Computed values

monoclinic Au2Ag5 (space group C2/m) | PBEsol | volume of the unit cell (Z = 2): 234.1 Å³
orthorhombic Si3C (space group Cmcm) | r²SCAN | unit-cell volume (Z = 4): 237.9 Å³
monoclinic MgAs2 (space group P21/m) | MACE-MPA-0 (machine-learned potential) | unit cell volume: 125.4 Å³ | number of formula units Z: 2 | volume per atom: 20.90 Å³
trigonal Al2GaScN4 (space group P3m1) | PET-OMAD-S (machine-learned potential) | unit-cell volume: 185.5 Å³ | number of atoms in the cell: 16
monoclinic NbBiLi2O6 (space group C2/m) | SevenNet-0 (machine-learned potential) | unit cell volume (40 atoms): 532.6 Å³
rhombohedral ZrAg3NaSeS3 (space group R3m) | Hartree-Fock | volume of the unit cell (hexagonal axes, 27 atoms): 886.6 Å³
wurtzite ZnS (space group P63mc) | SevenNet-0 (machine-learned potential) | unit cell volume (Z = 2): 81.06 Å³
monoclinic Pb6S3Se2Te (space group C2/m) | PBEsol | unit cell volume (24 atoms): 664.6 Å³